Computed values

Compound, Space group, Case, Functional, Largest spin moment on one atom [μB]
HNiOF, R3m, spins parallel, MGGAC, 1.740
MnAlSi, I4mm, "(110) facet, 4.2 Å film", rVV10, 1.954